Computed values

When Ba$_4$C$_3$F (#221) is calculated with SevenNet-0 (machine-learned potential), the unit cell volume is 207.5 Å³ and the number of atoms in the cell is 8.
We ran r2SCAN meta-GGA on Ag$_2$CrInO$_4$ (#12) (remark: not the ground state) and found that its volume of the conventional unit cell is 213.0 Å³ and its number of atoms in the cell is 16.